Calculated properties

AgNiCoO4 (P-1)
functional: DFT-r2SCAN
total magnetic moment: 0.00 μB/formula unit

KBiVO4 (R-3)
functional: PBE+U
total magnetic moment: 0.00 μB/formula unit

NaPtGa2 (Pnma)
functional: r²SCAN+rVV10
total magnetic moment: 0.00 μB/formula unit

CsMgFeP2 (P2_1/c)
functional: r²SCAN+rVV10
total magnetic moment: 0.00 μB/formula unit